Compound	Symmetry	Functional	Magnetic moment [μB/atom]
triclinic Mo$_{6}$NaBr$_{13}$	P-1, triclinic	r2SCAN+U+rVV10	0.00
orthorhombic Sn$_{2}$InTeSe$_{2}$	Imm2, orthorhombic	r²SCAN	0.00